DFT results

## Ga<sub>2</sub>Au<sub>2</sub>SeS<sub>3</sub> (C2)
r²SCAN results
largest purely electronic Pockels coefficient r<sub>el</sub>: 2.52 pm/V